HSE06, corrected for spin-orbit coupling predicts that orthorhombic Ag2I3O11V (space group Pbca) has an energy of formation of -0.60 eV/atom. r²SCAN gives Li2Pd5Te (space group I4/mmm) an energy of formation of -0.45 eV/atom. r²SCAN gives hexagonal hafnium niobium boride HfNb2B6 (space group P6/mmm) an energy of formation of -0.86 eV/atom. PBE+U predicts that orthorhombic sodium cadmium vanadium oxide NaCdVO4 (space group Cmcm) has an energy of formation of -2.13 eV/atom. In the lab, BaTiO3 (P4mm) shows a formation enthalpy of -394.8 kcal/mol. r²SCAN predicts that rhombohedral barium titanate has an energy of formation of -3.41 eV/atom. PET-OMat-S (machine-learned potential) predicts that tetragonal Fe4Pt intermetallic (space group I4/m) has an energy of formation of -0.08 eV/atom. PET-MAD-S 1.6 (machine-learned potential) gives tetragonal YRh2Sn intermetallic (space group I4/mmm) (remark: doubtful: it relaxed to a cell whose proportions differ from the given one's by over 8%) an energy of formation of -0.82 eV/atom. r²SCAN+U gives triclinic hafnium molybdenum oxide Hf2MoO6 (space group P-1) an energy of formation of -3.21 eV/atom. HSE predicts that CaCd2GeSi (space group I4mm) (remark: doubtful: it includes the strain energy of another functional's geometry) has an energy of formation of -0.19 eV/atom. rMS-RPBEl gives hexagonal calcium ruthenium arsenide CaRuAs (space group P-6m2) an energy of formation of -0.41 eV/atom. r²SCAN+rVV10 gives orthorhombic Mg4Se3Te (space group Pmn21) an energy of formation of -1.34 eV/atom. HSE predicts that trigonal cesium lithium titanium chloride Cs2LiTiCl6 (space group P-3m1) has an energy of formation of -2.07 eV/atom.